r²SCAN gives the (001) surface plane of Pr13In4As10 (Immm) (remark: on the Pr side of (001), next to Pr) a DFT-r2SCAN energy of side-by-side H2 dissociation products of -1.10 eV.